First-principles data

(111)-oriented V₃Fe surface (space group Pm3̄n), no spin
functional: PBEsol
surface energy: 3.33 J/m²

Co7Al12 (space group P-1), (100) surface, ending in Co over 2 Al
functional: r²SCAN
surface energy: 1.86 J/m²